| Crystal | Symmetry | Functional | Result |
|---|---|---|---|
| La5Rh2Ga | I4/mcm | r2SCAN | Bader partial charge averaged over La sites 1.05 e; Bader partial charge averaged over Rh sites -1.73 e; Bader partial charge averaged over Ga sites -1.80 e |
| AuSb2P | Pmm2 | r2SCAN | real permittivity ε′ at 633 nm -14; Im(ε) at 633 nm 26 |